Formula; Space group; Theory; Result
LiCo₃C; Pm3̄m; r²SCAN; "volume of the unit cell (Z = 1) 53.20 Å³; volume per atom 10.64 Å³"
Bi2O2S; Pnnm; r2SCAN+rVV10; "volume of the conventional unit cell 176.1 Å³; number of formula units Z 2"
anti-K2NiF4-type Ca₄P₂O; -; LDA; cell volume (Z = 2) 290.0 Å³
Pb2Sn2S3Te; Cm; LDA; "unit cell volume 410.2 Å³; number of formula units Z 2"